First-principles data

compound, symmetry, theory, result
Zr3Co6Ge2, "Im-3m, #229", r2SCAN meta-GGA, size of the Co NMR quadrupolar coupling CQ 17.8 MHz; highest Co NQR frequency 3.55 MHz; principal component of the electric field gradient at the germanium site 8.23 ×10²¹ V/m²; ηQ(Ge) 0.00; size of the Ge NMR quadrupolar coupling CQ 39.0 MHz; highest Ge NQR frequency 6.50 MHz
GeH2I2, "C2/m, #12", r2SCAN+rVV10, size of the H NMR quadrupolar coupling CQ 0.224 MHz; highest H NQR frequency 0.168 MHz; principal component of the electric field gradient at the iodine site 1.01 ×10²¹ V/m²; ηQ(I) 0.06; size of the I NMR quadrupolar coupling CQ 16.8 MHz; highest I NQR frequency 5.05 MHz
UNBr, P4/nmm, r2SCAN+rVV10, size of the Br NMR quadrupolar coupling CQ 30.9 MHz; highest Br NQR frequency 15.4 MHz
K2Bi(CO3)(PO4), P21/m, r2SCAN meta-GGA, size of the Bi NMR quadrupolar coupling CQ 253 MHz; highest Bi NQR frequency 41.1 MHz; principal component of the electric field gradient at the carbon site 3.89 ×10²¹ V/m²; ηQ(C) 0.50; principal component of the electric field gradient at the phosphorus site -2.21 ×10²¹ V/m²; ηQ(P) 0.59
ZrTi2, Cmcm, r2SCAN meta-GGA, size of the Ti NMR quadrupolar coupling CQ 8.80 MHz; highest Ti NQR frequency 1.88 MHz
CuTiF6, "P-1, #2", r2SCAN+U, size of the Ti NMR quadrupolar coupling CQ 21.4 MHz; highest Ti NQR frequency 4.58 MHz